First-principles data

Q: What does GGA-PBEsol give for CaCu5 (space group P6/mmm)?
A: The lowest zone-centre optic mode frequency (negative when imaginary) is 104.3 cm^-1, the average linear thermal expansion coefficient at 300 K is 14.45 ×10⁻⁶ K⁻¹, the macroscopic Grüneisen parameter at 300 K is 1.660, the Cp (300 K) is 146.46 J/(mol K) and the entropy at 298.15 K is 203.64 J/(mol K).

Q: What does GGA-PBEsol give for antifluorite dilithium telluride (Li2Te) (space group Fm3̄m)?
A: The lowest zone-centre optic mode frequency (negative when imaginary) is 260.7 cm^-1, the average linear thermal expansion coefficient at 300 K is 23.71 ×10⁻⁶ K⁻¹, the macroscopic Grüneisen parameter at 300 K is 1.174, the Cp (300 K) is 68.82 J/(mol K) and the entropy at 298.15 K is 88.86 J/(mol K).

Q: What does GGA-PBEsol give for NiAs-type vanadium monophosphide (VP)?
A: The lowest zone-centre optic mode frequency (negative when imaginary) is 271.4 cm^-1, the average linear thermal expansion coefficient at 300 K is 7.511 ×10⁻⁶ K⁻¹, the α⊥c(300 K) is 9.468 ×10⁻⁶ K⁻¹, the CTE ∥ c at 300 K is 3.597 ×10⁻⁶ K⁻¹, the macroscopic Grüneisen parameter at 300 K is 1.447 and the Cp (300 K) is 42.90 J/(mol K).

Task: estimate the PET-OMAD-S (machine-learned potential) result for ScCuS2 (space group P3m1).
Answer: lowest zone-centre optic mode frequency (negative when imaginary) 111.8 cm^-1, average linear thermal expansion coefficient at 300 K 13.41 ×10⁻⁶ K⁻¹, α⊥c(300 K) 11.36 ×10⁻⁶ K⁻¹, CTE ∥ c at 300 K 17.51 ×10⁻⁶ K⁻¹, macroscopic Grüneisen parameter at 300 K 1.726 and Cp (300 K) 92.28 J/(mol K)

Task: estimate the GGA-PBEsol result for hexagonal molybdenum monophosphide (MoP) (at a pressure of 8 GPa).
Answer: lowest zone-centre optic mode frequency (negative when imaginary) 429.2 cm^-1, average linear thermal expansion coefficient at 300 K 4.381 ×10⁻⁶ K⁻¹, α⊥c(300 K) 4.298 ×10⁻⁶ K⁻¹, CTE ∥ c at 300 K 4.546 ×10⁻⁶ K⁻¹, macroscopic Grüneisen parameter at 300 K 1.391 and Cp (300 K) 41.94 J/(mol K)

Q: What does GGA-PBEsol give for TaP2 (space group C2/m)?
A: The lowest zone-centre optic mode frequency (negative when imaginary) is 139.8 cm^-1, the average linear thermal expansion coefficient at 300 K is 5.044 ×10⁻⁶ K⁻¹, the macroscopic Grüneisen parameter at 300 K is 1.155, the Cp (300 K) is 64.80 J/(mol K) and the entropy at 298.15 K is 67.92 J/(mol K).

Task: estimate the PET-OMAD-S (machine-learned potential) result for rhombohedral NiCuAl₂ (space group R3m).
Answer: lowest zone-centre optic mode frequency (negative when imaginary) 72.21 cm^-1, average linear thermal expansion coefficient at 300 K 17.98 ×10⁻⁶ K⁻¹, macroscopic Grüneisen parameter at 300 K 2.193, Cp (300 K) 94.16 J/(mol K) and entropy at 298.15 K 114.52 J/(mol K)

Task: estimate the GGA-PBEsol result for half-Heusler ZrRuSb.
Answer: lowest zone-centre optic mode frequency (negative when imaginary) 160.3 cm^-1, average linear thermal expansion coefficient at 300 K 7.589 ×10⁻⁶ K⁻¹, macroscopic Grüneisen parameter at 300 K 1.724, Cp (300 K) 74.91 J/(mol K) and entropy at 298.15 K 108.21 J/(mol K)

Task: estimate the PET-OMAD-S (machine-learned potential) result for tetragonal ordered AlP₀.₅As₀.₅ (space group P4̄m2).
Answer: lowest zone-centre optic mode frequency (negative when imaginary) 78.89 cm^-1, average linear thermal expansion coefficient at 300 K 3.615 ×10⁻⁶ K⁻¹, macroscopic Grüneisen parameter at 300 K 0.493, Cp (300 K) 43.00 J/(mol K) and entropy at 298.15 K 49.76 J/(mol K)

Task: estimate the GGA-PBEsol result for A15 trimolybdenum silicide (Mo3Si).
Answer: lowest zone-centre optic mode frequency (negative when imaginary) 146.2 cm^-1, average linear thermal expansion coefficient at 300 K 5.766 ×10⁻⁶ K⁻¹, macroscopic Grüneisen parameter at 300 K 1.778, Cp (300 K) 91.56 J/(mol K) and entropy at 298.15 K 100.80 J/(mol K)
In the lab, it shows a linear thermal expansion coefficient of 6.98 10⁻⁶/K (A15, 298 to 1273 K), a heat capacity of 93.1 J/(mol K) (single crystal, 298 K) and a standard entropy of 24.5 cal/(mol K) (A15, 298 K).

Task: estimate the PET-OMAD-S (machine-learned potential) result for sinoite (disilicon dinitride oxide) (Si2N2O) (at a pressure of 12 GPa).
Answer: lowest zone-centre optic mode frequency (negative when imaginary) 215.0 cm^-1, average linear thermal expansion coefficient at 300 K 2.941 ×10⁻⁶ K⁻¹, macroscopic Grüneisen parameter at 300 K 0.467, Cp (300 K) 67.00 J/(mol K) and entropy at 298.15 K 50.80 J/(mol K)
In the lab, Si2N2O (Cmc21) at ambient pressure shows a linear thermal expansion coefficient of 4.3 10⁻⁶/K (ceramic, 298 to 1273 K). In the lab, Si2N2O (sinoite, Cmc21) at ambient pressure shows a standard entropy of 45.35 J/(mol K) (298.15 K).

Q: What does PET-OMAD-S (machine-learned potential) give for tetragonal ordered Ge₀.₅Si₀.₅C (space group P4̄m2)?
A: The lowest zone-centre optic mode frequency (negative when imaginary) is 279.5 cm^-1, the average linear thermal expansion coefficient at 300 K is 2.907 ×10⁻⁶ K⁻¹, the α⊥c(300 K) is 2.565 ×10⁻⁶ K⁻¹, the CTE ∥ c at 300 K is 3.590 ×10⁻⁶ K⁻¹, the macroscopic Grüneisen parameter at 300 K is 0.749 and the Cp (300 K) is 30.46 J/(mol K).

Task: estimate the GGA-PBEsol result for trigonal ordered Ta₀.₅Nb₀.₅C (space group P3̄m1).
Answer: lowest zone-centre optic mode frequency (negative when imaginary) 82.27 cm^-1, average linear thermal expansion coefficient at 300 K 4.910 ×10⁻⁶ K⁻¹, α⊥c(300 K) 1.821 ×10⁻⁶ K⁻¹, CTE ∥ c at 300 K 11.09 ×10⁻⁶ K⁻¹, macroscopic Grüneisen parameter at 300 K 1.569 and Cp (300 K) 39.56 J/(mol K)

Task: estimate the PET-OMAD-S (machine-learned potential) result for rhombohedral InBNAs (space group R3m).
Answer: lowest zone-centre optic mode frequency (negative when imaginary) 106.8 cm^-1, average linear thermal expansion coefficient at 300 K 8.226 ×10⁻⁶ K⁻¹, α⊥c(300 K) 5.488 ×10⁻⁶ K⁻¹, CTE ∥ c at 300 K 13.70 ×10⁻⁶ K⁻¹, macroscopic Grüneisen parameter at 300 K 1.371 and Cp (300 K) 74.96 J/(mol K)

Q: What does GGA-PBEsol give for rhombohedral ordered In₀.₅Ga₀.₅N (space group R3m)?
A: The lowest zone-centre optic mode frequency (negative when imaginary) is 102.5 cm^-1, the average linear thermal expansion coefficient at 300 K is 4.346 ×10⁻⁶ K⁻¹, the α⊥c(300 K) is 4.952 ×10⁻⁶ K⁻¹, the CTE ∥ c at 300 K is 3.132 ×10⁻⁶ K⁻¹, the macroscopic Grüneisen parameter at 300 K is 0.863 and the Cp (300 K) is 37.78 J/(mol K).

Task: estimate the PET-OMAD-S (machine-learned potential) result for trigonal ordered AlSb₀.₅P₀.₅ (space group P3m1).
Answer: lowest zone-centre optic mode frequency (negative when imaginary) 69.00 cm^-1, average linear thermal expansion coefficient at 300 K 3.864 ×10⁻⁶ K⁻¹, α⊥c(300 K) 11.31 ×10⁻⁶ K⁻¹, CTE ∥ c at 300 K -11.04 ×10⁻⁶ K⁻¹, macroscopic Grüneisen parameter at 300 K 0.490 and Cp (300 K) 43.96 J/(mol K)

Q: What does PET-OMAD-S (machine-learned potential) give for perovskite potassium magnesium trifluoride (KMgF3)?
A: The lowest zone-centre optic mode frequency (negative when imaginary) is 139.4 cm^-1, the average linear thermal expansion coefficient at 300 K is 18.41 ×10⁻⁶ K⁻¹, the macroscopic Grüneisen parameter at 300 K is 1.412, the Cp (300 K) is 110.75 J/(mol K) and the entropy at 298.15 K is 125.95 J/(mol K).
Experimentally, it has a Grüneisen parameter of 1.83 (thermodynamic, from αK_T/ρC_V).

Q: What does GGA-PBEsol give for tetragonal germanium oxide (GeO2)?
A: The lowest zone-centre optic mode frequency (negative when imaginary) is 150.7 cm^-1, the average linear thermal expansion coefficient at 300 K is 5.463 ×10⁻⁶ K⁻¹, the α⊥c(300 K) is 6.876 ×10⁻⁶ K⁻¹, the CTE ∥ c at 300 K is 2.637 ×10⁻⁶ K⁻¹, the macroscopic Grüneisen parameter at 300 K is 1.196 and the Cp (300 K) is 52.35 J/(mol K).
As measured, it has a linear thermal expansion coefficient of 4.51 10⁻⁶/K (tetragonal, 300 K, directional average), a linear thermal expansion coefficient of 6.1 10⁻⁶/K (rutile, in the basal plane, 298 K), a linear thermal expansion coefficient of 1.61 10⁻⁶/K (tetragonal, along c, 300 K), a Grüneisen parameter of 1.166 (rutile, 293 K, thermal, from Hill average bulk modulus, ultrasonic pulse) and a heat capacity of 50.166 J/(mol K) (crII, 298.15 K).

Task: estimate the GGA-PBEsol result for Heusler YCu₂In (space group Fm3̄m).
Answer: lowest zone-centre optic mode frequency (negative when imaginary) 107.6 cm^-1, average linear thermal expansion coefficient at 300 K 15.88 ×10⁻⁶ K⁻¹, macroscopic Grüneisen parameter at 300 K 2.007, Cp (300 K) 100.28 J/(mol K) and entropy at 298.15 K 160.36 J/(mol K)

Task: estimate the PET-OMAD-S (machine-learned potential) result for hexagonal LiTaO₃ (lithium metatantalate) (space group P6₃22).
Answer: lowest zone-centre optic mode frequency (negative when imaginary) 113.6 cm^-1, average linear thermal expansion coefficient at 300 K 9.046 ×10⁻⁶ K⁻¹, α⊥c(300 K) 7.510 ×10⁻⁶ K⁻¹, CTE ∥ c at 300 K 12.12 ×10⁻⁶ K⁻¹, macroscopic Grüneisen parameter at 300 K 1.599 and Cp (300 K) 94.20 J/(mol K)
When LiTaO3 (R3c) is measured, the linear thermal expansion coefficient is 4.1 10⁻⁶/K (single crystal, along c), the linear thermal expansion coefficient is 16.1 10⁻⁶/K (single crystal, in the basal plane, 298 K) and the heat capacity is 102 J/(mol K) (single crystal).

Q: What does GGA-PBEsol give for marcasite-type osmium diphosphide (OsP2)?
A: The lowest zone-centre optic mode frequency (negative when imaginary) is 155.5 cm^-1, the average linear thermal expansion coefficient at 300 K is 4.375 ×10⁻⁶ K⁻¹, the macroscopic Grüneisen parameter at 300 K is 1.268, the Cp (300 K) is 62.19 J/(mol K) and the entropy at 298.15 K is 61.38 J/(mol K).
Measurements on OsP2 (Pnnm) find a heat capacity of 71.14 J/(mol K) (orthorhombic, 298 K) and a standard entropy of 82.01 J/(mol K) (orthorhombic, 298 K).

Task: estimate the GGA-PBEsol result for rhombohedral MgCN₂ (magnesium carbodiimide) (space group R3̄m).
Answer: lowest zone-centre optic mode frequency (negative when imaginary) 257.0 cm^-1, Cp (300 K) 65.60 J/(mol K) and entropy at 298.15 K 56.84 J/(mol K)

Q: What does GGA-PBEsol give for GaAl2As3 (space group I-4m2)?
A: The lowest zone-centre optic mode frequency (negative when imaginary) is 78.07 cm^-1, the average linear thermal expansion coefficient at 300 K is 4.642 ×10⁻⁶ K⁻¹, the macroscopic Grüneisen parameter at 300 K is 0.605, the Cp (300 K) is 135.18 J/(mol K) and the entropy at 298.15 K is 177.12 J/(mol K).

Task: estimate the GGA-PBEsol result for rhombohedral CaZnC₂O₆ (space group R3̄).
Answer: lowest zone-centre optic mode frequency (negative when imaginary) 128.2 cm^-1, average linear thermal expansion coefficient at 300 K 8.786 ×10⁻⁶ K⁻¹, macroscopic Grüneisen parameter at 300 K 1.036, Cp (300 K) 161.1 J/(mol K) and entropy at 298.15 K 173.9 J/(mol K)

Q: What does PET-OMAD-S (machine-learned potential) give for CaCdC2O6 (space group R-3)?
A: The lowest zone-centre optic mode frequency (negative when imaginary) is 99.04 cm^-1, the average linear thermal expansion coefficient at 300 K is 5.783 ×10⁻⁶ K⁻¹, the macroscopic Grüneisen parameter at 300 K is 0.637, the Cp (300 K) is 162.7 J/(mol K) and the entropy at 298.15 K is 189.6 J/(mol K).

Task: estimate the PET-OMAD-S (machine-learned potential) result for alpha-titanium (Ti) (space group P6₃/mmc).
Answer: lowest zone-centre optic mode frequency (negative when imaginary) 135.9 cm^-1, average linear thermal expansion coefficient at 300 K 3.929 ×10⁻⁶ K⁻¹, macroscopic Grüneisen parameter at 300 K 0.554, Cp (300 K) 23.33 J/(mol K) and entropy at 298.15 K 30.18 J/(mol K)
In the lab, it shows a linear thermal expansion coefficient of 8.5 10⁻⁶/K (α (hcp), 293 K), a Grüneisen parameter of 1.25, a heat capacity of 25 J/(mol K) (hcp, 300 K) and a standard entropy of 30.63 J/(mol K) (298.15 K).

Task: estimate the PET-OMAD-S (machine-learned potential) result for orthorhombic ordered Zn₀.₅Cd₀.₅Se₀.₅Te₀.₅ (space group Pmm2).
Answer: lowest zone-centre optic mode frequency (negative when imaginary) 45.96 cm^-1, average linear thermal expansion coefficient at 300 K 6.973 ×10⁻⁶ K⁻¹, macroscopic Grüneisen parameter at 300 K 0.725, Cp (300 K) 48.36 J/(mol K) and entropy at 298.15 K 84.92 J/(mol K)

Q: What does PET-OMAD-S (machine-learned potential) give for tetragonal ordered Cd₀.₅Hg₀.₅S (space group P4̄m2)?
A: The lowest zone-centre optic mode frequency (negative when imaginary) is 33.42 cm^-1, the average linear thermal expansion coefficient at 300 K is 2.944 ×10⁻⁶ K⁻¹, the macroscopic Grüneisen parameter at 300 K is 0.338, the Cp (300 K) is 46.74 J/(mol K) and the entropy at 298.15 K is 81.02 J/(mol K).

Task: estimate the PET-OMAD-S (machine-learned potential) result for CuAu-ordered GaInSb2 (space group P-4m2).
Answer: lowest zone-centre optic mode frequency (negative when imaginary) 44.15 cm^-1, average linear thermal expansion coefficient at 300 K 2.023 ×10⁻⁶ K⁻¹, macroscopic Grüneisen parameter at 300 K 0.206, Cp (300 K) 96.20 J/(mol K) and entropy at 298.15 K 168.36 J/(mol K)

Task: estimate the PET-OMAD-S (machine-learned potential) result for LaRu2P2 (space group I4/mmm).
Answer: lowest zone-centre optic mode frequency (negative when imaginary) 79.58 cm^-1, average linear thermal expansion coefficient at 300 K 13.07 ×10⁻⁶ K⁻¹, macroscopic Grüneisen parameter at 300 K 1.666, Cp (300 K) 114.25 J/(mol K) and entropy at 298.15 K 151.80 J/(mol K)

Q: What does GGA-PBEsol give for tetragonal GaBP₂ (space group P4̄m2)?
A: The lowest zone-centre optic mode frequency (negative when imaginary) is 159.9 cm^-1, the average linear thermal expansion coefficient at 300 K is 4.233 ×10⁻⁶ K⁻¹, the α⊥c(300 K) is 3.992 ×10⁻⁶ K⁻¹, the CTE ∥ c at 300 K is 4.717 ×10⁻⁶ K⁻¹, the macroscopic Grüneisen parameter at 300 K is 0.722 and the Cp (300 K) is 76.68 J/(mol K).

Q: What does PET-OMAD-S (machine-learned potential) give for hcp rhenium (Re) (space group P6₃/mmc)?
A: The lowest zone-centre optic mode frequency (negative when imaginary) is 113.8 cm^-1, the average linear thermal expansion coefficient at 300 K is 6.855 ×10⁻⁶ K⁻¹, the α⊥c(300 K) is 4.381 ×10⁻⁶ K⁻¹, the CTE ∥ c at 300 K is 11.80 ×10⁻⁶ K⁻¹, the macroscopic Grüneisen parameter at 300 K is 2.477 and the Cp (300 K) is 24.47 J/(mol K).
As measured, it has a linear thermal expansion coefficient of 6.66 10⁻⁶/K (hcp, 293 K), a linear thermal expansion coefficient of 6.7 10⁻⁶/K (hcp (A3), in the basal plane, 293 to 773 K), a linear thermal expansion coefficient of 6.25 10⁻⁶/K (along c, 293 to 1200 K), a Grüneisen parameter of 2.44 and a heat capacity of 6.14 cal/(mol K) (hcp).